DFT results

formula, space group, method, remark, result
SrPdSi, P63/mmc, optPBE-vdW, -, unit cell volume 144.0 Å³; number of atoms in the cell 6
CuRh3, I4/mmm, LDA, -, unit-cell volume (Z = 2) 102.6 Å³; volume per atom 12.83 Å³
Cu2Ga2SeSTe2, C2, GGA-PBEsol, -, unit cell volume 370.3 Å³; number of formula units Z 2
NaAlTeS, Cc, r2SCAN+rVV10, -, cell volume (Z = 4) 431.0 Å³
MoAu5, Cmmm, r2SCAN+rVV10, not the ground state, volume of the conventional unit cell 207.4 Å³; number of formula units Z 2
BaSr3Ni4Si4, I4mm, GGA-PBEsol, -, volume of the unit cell 557.8 Å³; number of formula units Z 2
cadmium selenate, Cmcm, GGA-PBE, -, unit cell volume (24 atoms) 366.1 Å³
iridium trifluoride, R-3c, GGA-PBE, -, "unit cell volume (hexagonal axes, Z = 6) 308.3 Å³"
MgPtSn, P-62m, r²SCAN, -, unit cell volume (9 atoms) 172.3 Å³
C12H10ClIN2, P-1, r2SCAN+rVV10, -, unit cell volume 594.4 Å³; number of formula units Z 2
Sr3MgO, Pm-3m, r²SCAN, -, conventional cell volume 149.3 Å³; number of formula units Z 1; volume per atom 29.87 Å³
ZrTiAg2Si4, P4mm, PET-OMAD-S (machine-learned potential), -, unit cell volume 125.3 Å³; number of formula units Z 1
ordered Ta0.5Nb0.5V5, C2/m, r²SCAN, -, unit cell volume 338.0 Å³; number of atoms in the cell 24
Sr2RuTaO6, P4/mmm, GGA-PBEsol, -, volume of the conventional unit cell 125.8 Å³; number of formula units Z 1; volume per atom 12.58 Å³
Cu2S, P43212, r²SCAN, -, unit cell volume 174.7 Å³; number of formula units Z 4; volume per atom 14.56 Å³
CaPdSi3, I4mm, r²SCAN, -, unit cell volume 175.9 Å³; number of formula units Z 2